Formula  Functional  Energy per unit interface area [J/m2]
Nb3In on c-BN(110)  r2SCAN meta-GGA  3.37
CoSi on AlGaN2(10-10)  r2SCAN meta-GGA  2.03
Ti2N in contact with Ge(111)  r2SCAN meta-GGA  0.44
ScNi2Ga on ZnTe(110)  r2SCAN meta-GGA  -0.06
Ta5Si3 in contact with InAs(001)  r2SCAN meta-GGA  0.89
NiSi in contact with GaN(000-1)  r2SCAN meta-GGA  1.75
ErH2 on ZnO(0001)  r2SCAN meta-GGA  -5.66
PtPb4 on SiGe(110)  r2SCAN meta-GGA  0.65